Computed values

At the r2SCAN level, Fe2IrSi [P4mm] shows a permittivity at 633 nm (ε1) of -3.8 and a permittivity at 633 nm (ε2) of 27.
At the r2SCAN level, BaAgSn [P63/mmc] shows a permittivity at 633 nm (ε1) of -6.1 and a permittivity at 633 nm (ε2) of 9.3.
According to r2SCAN, Mg₄Pt₂Au₃ [C2/m] has a permittivity at 633 nm (ε1) of -13 and a permittivity at 633 nm (ε2) of 13.
According to r2SCAN, ScMg2Au [Cmcm] has a permittivity at 633 nm (ε1) of -11 and a permittivity at 633 nm (ε2) of 14.
At the r2SCAN level, LaRuPd2Ga4 [R-3m] shows a permittivity at 633 nm (ε1) of 2.8 and a permittivity at 633 nm (ε2) of 17.
At the r2SCAN level, Zr₅S₈ [R3̄m] shows a permittivity at 633 nm (ε1) of 1.4 and a permittivity at 633 nm (ε2) of 2.6.
At the r2SCAN level, elemental mercury [Cmmm] shows a permittivity at 633 nm (ε1) of 12 and a permittivity at 633 nm (ε2) of 14.
At the r2SCAN level, Ni₅GaS [P4/mmm] shows a permittivity at 633 nm (ε1) of -7.8 and a permittivity at 633 nm (ε2) of 23.
At the r2SCAN level, Ti₃Zn₂Ga₄ [C2/m] shows a permittivity at 633 nm (ε1) of 5.8 and a permittivity at 633 nm (ε2) of 16.
According to r²SCAN+rVV10, La4GeAsI2 [P2/m] has a permittivity at 633 nm (ε1) of 4.3 and a permittivity at 633 nm (ε2) of 4.2.
At the r2SCAN level, V4C3 [R-3m] shows a permittivity at 633 nm (ε1) of -1.2 and a permittivity at 633 nm (ε2) of 25.
At the r2SCAN level, Y₃IrAl₃SnSi [P6̄] shows a permittivity at 633 nm (ε1) of 11 and a permittivity at 633 nm (ε2) of 19.
At the r2SCAN level, Zr₃Ru₂Pt [P4/mmm] shows a permittivity at 633 nm (ε1) of -0.13 and a permittivity at 633 nm (ε2) of 16.
At the r2SCAN level, stannite Cu2HgSnSe4 [I-42m] shows a permittivity at 633 nm (ε1) of 6.8 and a permittivity at 633 nm (ε2) of 5.9.
At the r2SCAN level, Sr2MgAu3Al4 [P-4m2] shows a permittivity at 633 nm (ε1) of -9.1 and a permittivity at 633 nm (ε2) of 14.
At the r2SCAN level, Zr₆Zn₅Sn [Immm] shows a permittivity at 633 nm (ε1) of 0.29 and a permittivity at 633 nm (ε2) of 18.